## LaAuSb [P63/mmc]
r²SCAN with spin–orbit coupling results
remark: The undoped crystal's own electrons and holes change the coefficient by 10 μV/K or more up to 10²⁰ per cm³ at 300 K, up to 10²⁰ at 600 K and up to 10²⁰ at 900 K, and the second set's often at heavier doping and lower temperature too. Those values, of which some even have their sign reversed, hang on the overlap, and on giving electrons and holes the same relaxation time. r2SCAN can close a real gap
intrinsic a-axis conductivity per unit relaxation time (σa/τ) at T = 300 K: 12 ×10¹⁸ per Ω m s
intrinsic a-axis conductivity per unit relaxation time (σa/τ) at T = 600 K: 15 ×10¹⁸ per Ω m s
intrinsic a-axis conductivity per unit relaxation time (σa/τ) at T = 900 K: 18 ×10¹⁸ per Ω m s
intrinsic c-axis conductivity normalised by the relaxation time τ at 300 K: 5.2 ×10¹⁸ per Ω m s
intrinsic c-axis conductivity normalised by the relaxation time τ at 600 K: 7.8 ×10¹⁸ per Ω m s
intrinsic c-axis conductivity normalised by the relaxation time τ at 900 K: 10 ×10¹⁸ per Ω m s

## Ca5As3F [#140]
r²SCAN with spin–orbit coupling results
intrinsic σ/τ at 600 K: 2.4e-05 ×10¹⁸ per Ω m s
intrinsic σ/τ at 900 K: 0.0029 ×10¹⁸ per Ω m s

## silver sulphate (Ag2SO4) [#121]
r²SCAN with spin–orbit coupling results
intrinsic a-axis conductivity per unit relaxation time (σa/τ) at T = 900 K: 0.0017 ×10¹⁸ per Ω m s
intrinsic c-axis conductivity normalised by the relaxation time τ at 900 K: 0.00099 ×10¹⁸ per Ω m s

## SrCaMgSbP [Cmc21]
r²SCAN with spin–orbit coupling results
remark: The undoped crystal's own electrons and holes change the coefficient by 10 μV/K or more up to 10¹⁸ per cm³ at 900 K, and the second set's often at heavier doping and lower temperature too. Those values hang on the gap, and on giving electrons and holes the same relaxation time. r2SCAN usually makes a gap too narrow. HSE06 gives these bands a gap of 1.39 eV
intrinsic σ/τ at 600 K: 6.8e-05 ×10¹⁸ per Ω m s
intrinsic σ/τ at 900 K: 0.0053 ×10¹⁸ per Ω m s